Computed values

Within hybrid DFT (HSE06), antiperovskite Sr3SnO (Pm-3m) is found to have an average volume per atom of 27.3 A^3/atom.
InAlSb₂ (P-4m2, no. 115) (+2% biaxial strain in the (001) plane) was studied in DFT (r2SCAN), where its average volume per atom equals 32.8 A^3/atom.
BaSr3Si2O8 (P21) was studied in DFT (r2SCAN), where its average volume per atom equals 14.4 A^3/atom.
Fe₄GaS₈ (F-43m, no. 216) was studied in DFT (PBEsol), where its average volume per atom equals 15.2 A^3/atom.
Within DFT (r2SCAN), La₂ZnO₄ (P4/nmm, no. 129) is found to have an average volume per atom of 14.4 A^3/atom.
Within DFT (PBEsol), wurtzstannite copper zinc silicon selenide is found to have an average volume per atom of 20.7 A^3/atom.
Zr₃AgAl₃Si₂ (P-62m, no. 189) was studied in vdW-DF3-opt1, where its average volume per atom equals 17.3 A^3/atom.
Within DFT (r2SCAN), LaNiBi (F-43m) is found to have an average volume per atom of 25.1 A^3/atom.